First-principles data

| Crystal | Space group | System | Functional | Remark | Result |
|---|---|---|---|---|---|
| TlGaTi2S6 | Pmm2 | (001) biaxial strain, ε = +1.6% | DFT-LDA | - | E_strain 3.643 meV atom⁻¹; average in-plane stress (σ_xx + σ_yy)/2 (tensile > 0) 1.726 GPa |
| antifluorite Na2S | Fm-3m | +2% biaxial strain in the (001) plane, other dimensions held | MACE-MPA-0+D3(BJ) (machine-learned potential) | - | E_strain 4.511 meV atom⁻¹; average in-plane stress (σ_xx + σ_yy)/2 (tensile > 0) 1.544 GPa |
| hexagonal close-packed Li | - | -1.5% uniaxial deformation along [0001] | DFT (PBEsol) | doubtful: the k-mesh, or the interpolation on it, may be too coarse | E_strain 0.779 meV atom⁻¹; applied uniaxial stress (σ > 0 for tension) -0.402 GPa |
| hexagonal Na3P | - | (0001) biaxial strain, ε = -1% | PET-MAD-S 1.6 (machine-learned potential) | - | E_strain 1.113 meV atom⁻¹; average in-plane stress (σ_xx + σ_yy)/2 (tensile > 0) -0.792 GPa |